First-principles data

Pt1 Rh2 V3 [P4/mmm, no. 123] by MS-PBEl -> unit cell volume (Z = 1) 81.52 Å³
Co3 Pd1 [P4/mmm, no. 123] by GGA-PBEsol -> unit cell volume 46.32 Å³, number of formula units Z 1, volume per atom 11.58 Å³